Computed values

F₆KTl₂Y [P2₁/c] / r²SCAN / electric field gradient V_zz at Y: -2.27 ×10²¹ V/m² / quadrupole asymmetry parameter for yttrium: 0.65
Cl₆MgV [R3̄] / r²SCAN / formation energy from the elements: -1.59 eV per atom
Ge₃PtSc₄ [Pmm2] / r²SCAN / B_0: 104 GPa
AlGeO₆Ta [P4₂nm], [001] axis strained uniaxially by +1% / HSE06 / theoretical direct band gap: 3.694 eV / strain energy per atom: 1.300 meV/atom / uniaxial stress (tension positive): 4.314 GPa
NaLi3Si6 [Pnma], holes / HSE06 + spin-orbit coupling / S at carrier concentration 1e+18 cm⁻³ and T = 600 K: 252 μV/K / S at carrier concentration 1e+19 cm⁻³ and T = 600 K: 310 μV/K / S at carrier concentration 1e+20 cm⁻³ and T = 600 K: 135 μV/K / S at carrier concentration 1e+21 cm⁻³ and T = 600 K: 36 μV/K
Ga₄Ni₅Zn [P4/mmm] / r²SCAN / formation energy from the elements: -0.34 eV per atom
Zr2C [Pnma] / r²SCAN / average partial charge on zirconium by Bader partitioning: 1.18 e / average partial charge on carbon by Bader partitioning: -2.36 e
CuFeKO₈P₂ [P2₁/c] / r2SCAN+U / average Bader volume of K: 19.8 Å³ / average Bader volume of Cu: 10.4 Å³ / average Bader volume of Fe: 7.6 Å³ / average Bader volume of P: 2.8 Å³ / average Bader volume of O: 14.8 Å³
Ca5LaN4 [C2/m] / r²SCAN / atomic volume: 20.5 Å^3/atom
Al₂GeSe [I4̄2d], selenium-on-germanium antisite / HSE06 (remark: further charges may be stable) / (2+/0) charge transition level above the VBM: 1.28 eV / (2+/0) charge transition level below the CBM: 0.53 eV
AcCl₆In₂Rb [R3] / r2SCAN+rVV10 / d_NN(Ac–Cl): 2.88 angstrom / d_NN(In–Cl): 2.92 angstrom / d_NN(Rb–Cl): 3.18 angstrom
BaGa₂H₂ [P3̄m1] / r²SCAN / n(H 1s) per atom summed over filled states: 1.2 / band center ε_1s − E_F of occupied H states: -4.96 eV